Fm-3m PbS(100) on Fd-3m Si(100) by r2SCAN+rVV10 with HSE06 band edges → valence-band offset (PbS minus Si) 0.178 eV
Pb2ZrTiO6(110) [I4mm] [perovskite (100)] on top of BaSnO3(100) [Pm-3m] by r2SCAN+rVV10 with HSE06 band edges → valence-band offset (Pb2ZrTiO6 minus BaSnO3) 0.912 eV
Li2Te(111) [Fm-3m] on top of Sm2O2Se(01-11) [P-3m1], fit 2 by r2SCAN+rVV10 with HSE06 band edges (remark: 4f levels left out) → valence-band offset (Li2Te minus Sm2O2Se) 0.481 eV, conduction-band offset (Li2Te minus Sm2O2Se) 0.429 eV
MoO3(100) [Pnma] on top of La2SiO5(100) [P2_1/c] by r2SCAN+rVV10 with HSE06 band edges → valence-band offset (MoO3 minus La2SiO5) -1.93 eV, conduction-band offset (MoO3 minus La2SiO5) -4.97 eV
Ia-3 Mg3P2(110) on F-43m InP(110) by r2SCAN+rVV10 with HSE06 band edges → valence-band offset (Mg3P2 minus InP) -0.48 eV, conduction-band offset (Mg3P2 minus InP) 0.37 eV
Pnma LaYO3(100) on F-43m ZnSe(100) by r2SCAN+rVV10 with HSE06 band edges → valence-band offset (LaYO3 minus ZnSe) -2.09 eV, conduction-band offset (LaYO3 minus ZnSe) 1.93 eV
HfO2(101) [P4_2/nmc] on top of RbSmO2(0001) [R-3m] by r2SCAN+rVV10 with HSE06 band edges (remark: 4f levels left out) → valence-band offset (HfO2 minus RbSmO2) -5.25 eV, conduction-band offset (HfO2 minus RbSmO2) -3.83 eV
BaTiO3(210) [P4mm] on top of BeO(10-10) [P6_3mc] by r2SCAN+rVV10 with HSE06 band edges → valence-band offset (BaTiO3 minus BeO) 1.46 eV, conduction-band offset (BaTiO3 minus BeO) -4.85 eV